Calculated properties

Compound  Symmetry  Case  Functional  Remark  Result
Rb2Cu2GeCl6  C2/m  -  r2SCAN+rVV10  -  ΔE(VB1–VB2) 0.20 eV
ScNi5P  P4/mmm  -  r²SCAN  -  ρλ along the worst axis 29.1 ×10⁻¹⁶ Ω m²
K2ZnSnO4  I-4  -  r²SCAN  -  volume 16.5 Å³ per atom
MgHg2CdS4  I-42m  -  r²SCAN  -  Debye sound velocity 1.92 km s⁻¹; maximum speed of sound in any direction 4.08 km s⁻¹; minimum sound velocity over all directions 1.27 km s⁻¹; acoustic impedance Z (polycrystal) 21.2 MRayl; Cahill–Watson–Pohl κL,min at T = 300 K 0.45 W/(m K)
Li3MnCl6  P21/c  -  r2SCAN+U  -  energy offset ΔE to the next same-spin valence band 0.31 eV
Sr4CoTaO8  Cmmm  at 300 K  r2SCAN+U  -  phonon frequency below which 50% of the heat is carried for a grain size of 100 nm 87 cm⁻¹; phonon frequency below which 90% of the heat is carried for a grain size of 100 nm 362 cm⁻¹
MgCd3S2TeSe  Cm  -  LDA  doubtful: it includes the strain energy of another functional's geometry  E_form -0.70 eV/atom
Rb3NdV2O8  P-3m1  -  r²SCAN  -  DOS effective mass md* of the conduction band 2.4 mₑ; conduction-band effective DOS at 300 K 9.1e+19 cm⁻³; E_CB2 − E_CB1 0.00 eV; hole effective mass mh* 4.7 mₑ; effective hole mass for density of states calculations 12 mₑ; effective density of states for holes at T = 300 K 1.1e+21 cm⁻³
Fe5Co6Si  Immm  -  r²SCAN  -  average atomic basin volume of iron from Bader analysis 10.6 Å³; average atomic basin volume of cobalt from Bader analysis 11.7 Å³; average atomic basin volume of silicon from Bader analysis 12.5 Å³
τ-boride Co20Al3B6  -  neutral Co vacancy defect, site 32f at 0.38 0.38 0.38, Co-rich  r²SCAN  -  energy of formation with atoms fixed at their unrelaxed positions 1.77 eV; total moment difference (final − initial) 0.9 μ_B
As2SeS2  P2_1/c  -  HSE06+SOC  -  relaxation-time-normalized electrical conductivity of the undoped crystal along its most conductive axis at 900 K 0.00018 ×10¹⁸ per Ω m s; undoped electrical conductivity normalised by relaxation time τ (second principal axis, 900 K) 8.8e-05 ×10¹⁸ per Ω m s; undoped electrical conductivity normalised by relaxation time τ (third principal axis, 900 K) 6.5e-05 ×10¹⁸ per Ω m s
LiReO2F4  P-421m  -  r2SCAN and r2SCAN+rVV10  -  highest linear electro-optical (Pockels) coefficient 0.58 pm/V; maximum n³r 2.47 pm/V; maximum electro-optic figure of merit n³r/ε (ε along the field) 0.38 pm/V
RbAcNb2O7  P4/mmm  -  r²SCAN  -  energy above hull (E_hull) 3 meV atom⁻¹; atomisation energy per atom 6.47 eV/atom; mass density 5.89 g cm⁻³; heat of formation with spin-orbit effects included -3.102 eV/atom
Ga3Al2N2P3  I-4m2  -  HSE06  -  computed direct band gap 0.806 eV; harmonic mean of the directional hole effective masses 0.307 mₑ
V5Co8  R-3m  -  r²SCAN  -  V 3d partial density of states at the Fermi level per eV per V atom 0.74; Co 3d partial density of states at the Fermi level per eV per Co atom 0.64
Ruddlesden–Popper Sr3Ti2O7  -  -  r²SCAN  -  average ħω_LO 79 meV
Sc4MgIr3  R-3m  -  r²SCAN  -  reflectance at a wavelength of 450 nm 35 %; reflectance at a wavelength of 550 nm 52 %; reflectance at a wavelength of 633 nm 61 %; reflectance at a wavelength of 650 nm 62 %
RbDyS2  R-3m  F on S's site  HSE06  4f levels left out  (+1/0) thermodynamic transition level above the valence band edge 3.13 eV; (+1/0) thermodynamic transition level below the conduction band edge 0.06 eV
CuF2 (copper(II) fluoride)  Fmm2  -  HSE06+D3  -  computed bandgap 5.09 eV
Ba3Sr3Au4  Amm2  -  r²SCAN  -  ρλ along the worst axis 39.9 ×10⁻¹⁶ Ω m²
Ba3(VO)2(PO4)4  P-1  vanadium interstitial  r2SCAN with HSE06 band edges  further charges may be stable  (+2/+1) thermodynamic transition level above the valence band edge 2.29 eV; (+2/+1) thermodynamic transition level below the conduction band edge 0.93 eV
AlHfBO5  P212121  -  r²SCAN  -  volume 8.9 Å³ per atom
Co2Ni8Zn  C2/m  -  r²SCAN  -  incompressibility 208 GPa
HfTaMo2  P4/mmm  -  r²SCAN  -  electronic density of states at the Fermi level N(EF) 1.23 per eV per atom